First-principles data

Compound; Space group; Case; Method; Remark; Result
monoclinic BaSc2Si3O10; P21/m, monoclinic; -; r2SCAN meta-GGA; -; "mean on site force constant (Ba) 103 N/m; mean on site force constant (Sc) 251 N/m; mean on site force constant (Si) 738 N/m; mean on site force constant (O) 309 N/m"
hexagonal intermetallic YAuGa; P63/mmc, hexagonal; -; r2SCAN meta-GGA; metallic, and in good metals electrons carry most of the heat; "bulk over shear modulus 1.82; longitudinal sound speed 4.20 km/s; transverse sound speed 2.37 km/s; mean sound speed 2.63 km/s; Debye temperature 285 K; minimum lattice thermal conductivity 0.66 W/(m K)"
tetragonal InVBr2F; P4/mmm, tetragonal; -; r2SCAN+U shifted to the HSE06 gap; -; "computed onset above band gap 0.65 eV; onset of direct absorption at 10 per μm 3.35 eV; direct absorption at 589 nm 0.066 per μm; efficiency of an ideal solar cell 0.5 μm thick by direct absorption 11.3 %"
monoclinic Cu2Ga2SeS3; C2, monoclinic; hole transport; HSE06 with spin–orbit coupling; -; "Seebeck coefficient at 900 K (doping 1e+18 per cm³) 725 μV/K; Seebeck coefficient at 900 K (doping 1e+19 per cm³) 527 μV/K; Seebeck coefficient at 900 K (doping 1e+20 per cm³) 334 μV/K; Seebeck coefficient at 900 K (doping 1e+21 per cm³) 164 μV/K"